First-principles data

Task: estimate the PBEsol+D3 result for Mg₂Ge₂PSb₂As (C2).
Answer: unit-cell volume 428.1 Å³ and number of atoms in the cell 16

Task: estimate the r2SCAN+rVV10 result for CsInTe₃ (P2₁/c).
Answer: unit cell volume 835.4 Å³ and number of atoms in the cell 20

Q: What does SevenNet-l3i5 (machine-learned potential) give for bcc iron?
A: The unit cell volume (2 atoms) is 22.97 Å³.

Task: estimate the r2SCANh result for Na2Ni7O14 (P-1).
Answer: unit cell volume (23 atoms) 264.3 Å³